1. thoreaulite (Ta2SnO6), n-type carriers: HSE06 + spin-orbit coupling S (900 K, doping 1e+18 cm⁻³) -784 μV K⁻¹, S (900 K, doping 1e+19 cm⁻³) -586 μV K⁻¹, S (900 K, doping 1e+20 cm⁻³) -387 μV K⁻¹, S (900 K, doping 1e+21 cm⁻³) -186 μV K⁻¹
2. tetragonal Hg2Cs2GeBr4 (I4/mmm): r2SCAN+rVV10 in-plane (ab) electron effective mass 0.67 mₑ, effective electron mass in the c direction 0.033 mₑ
3. Si2GeSn (P3m1): rSCAN electronic density of states near the Fermi level (within about 0.2 eV) 0.078 states/eV per atom
4. tetragonal ZnAgY4 (P4/mmm): hybrid DFT (HSE06) electronic density of states near the Fermi level (within about 0.4 eV) 0.862 states/eV per atom
5. EuCuP (P63/mmc): DFT (r2SCAN) magnetic moment per atom 2.3 μB/atom
6. orthorhombic Al3Y2 (Cmce): DFT (r2SCAN) Bader volume averaged over Y sites 18.2 Å^3, Bader volume averaged over Al sites 25.8 Å^3
7. monoclinic In2CuBa3 (C2/c): DFT (r2SCAN) absolute value of the nuclear quadrupole coupling constant of indium 125 MHz, highest In NQR frequency 19.2 MHz
8. Zn2SnSiAs4 (I-4): DFT (r2SCAN) dimensionless Fröhlich coupling strength for electrons 0.066, stabilisation energy of the electron polaron 2.1 meV, m*_pol (electron) 0.070 mₑ, hole Fröhlich coupling constant 0.143, polaronic binding energy of a hole 4.4 meV, averaged LO-phonon energy ELO 31 meV